First-principles data

melt-quenched amorphous Ta₀.₄₁Si₀.₃₆Hf₀.₂₃O₂.₂₀₅ / DFT (r2SCAN) (remark: a learned potential made the glass) / static dielectric constant 10.2